{"compound": "Heusler Co2SiTi", "method": "MS2", "magnetic moment [μB/formula unit]": 2.0}
{"compound": "Ba4EuO12Pd3", "space_group": "#12", "method": "r2SCAN", "total magnetic moment [μB/formula unit]": 5.0}
{"compound": "IrLa6O12", "space_group": "#148", "method": "HSE06", "remark": "doubtful: the run may have ended in a false, metastable or unconverged electronic or spin state; other calculations of this phase find no net moment", "magnetic moment per formula unit [μB]": 1.00}
{"compound": "MoPt15S16", "space_group": "#12", "method": "r2SCAN", "net magnetic moment [μB per formula unit]": 0.00}
{"compound": "BaCuCo2F8", "space_group": "P-1", "method": "r2SCAN+U", "net magnetic moment [μB per formula unit]": 0.00}
{"compound": "MgGa2S4", "space_group": "Imma", "method": "r2SCAN", "net magnetic moment per formula unit [μB]": 0.00}
{"compound": "Fe2Y", "space_group": "#194", "method": "PBE", "net magnetic moment per formula unit [μB]": 2.91}
{"compound": "Ag2Pd6S", "space_group": "#65", "method": "HSE06", "magnetic moment [μB per formula unit]": 0.00}
{"compound": "CsCuF6Rb", "space_group": "#5", "method": "r2SCAN", "total magnetic moment [μB/formula unit]": 1.00}
{"compound": "SbSc2Sr", "space_group": "#63", "method": "r2SCAN+rVV10", "remark": "the magnetic order is undecided", "magnetic moment per formula unit [μB]": 0.81}
{"compound": "ilmenite-type CuVO3", "space_group": "R-3", "method": "r2SCAN", "total spin moment [μB per formula unit]": 0.00}
{"compound": "NdPt2", "space_group": "#227", "method": "PBEsol+SOC", "remark": "other calculations of this phase find no net moment", "net moment per formula unit [μB]": 3.25}
{"compound": "HfN3Ti2", "space_group": "#164", "method": "r2SCAN", "total magnetic moment [μB per formula unit]": 0.00}
{"compound": "AgInTe4Zn2", "space_group": "#82", "method": "r2SCAN+rVV10", "net moment per formula unit [μB]": 0.00}
{"compound": "Th2N2Te", "space_group": "I4/mmm", "method": "rev-vdW-DF2", "total magnetic moment per formula unit [μB]": 0.00}
{"compound": "S3SeVZr", "space_group": "#8", "method": "PBEsol+SOC", "remark": "another spin order may be lower", "magnetic moment [μB per formula unit]": 1.01}
{"compound": "CdCu2SnTe4", "space_group": "#121", "method": "r2SCAN+rVV10", "magnetic moment per formula unit [μB]": 0.00}
{"compound": "rocksalt potassium fluoride", "method": "r2SCAN+rVV10", "total magnetic moment per formula unit [μB]": 0.00}
{"compound": "Mg2O3V", "space_group": "#164", "method": "r2SCANh", "net moment [μB per formula unit]": 0.00}
{"compound": "Ti6Al2C", "space_group": "P-3m1", "method": "r2SCAN", "remark": "the magnetic order is undecided", "net magnetic moment [μB/formula unit]": 0.00}
{"compound": "CaF3Li", "space_group": "#62", "method": "PBE", "magnetic moment per formula unit [μB]": 0.00}
{"compound": "HLi4", "space_group": "#221", "method": "r2SCAN", "total spin moment [μB/formula unit]": 0.00}
{"compound": "ScWO4", "space_group": "Cmmm", "method": "r2SCAN+U", "net magnetic moment [μB/formula unit]": 0.00}
{"compound": "Ag2AuF3", "space_group": "#12", "method": "r2SCAN", "magnetic moment [μB per formula unit]": 0.67}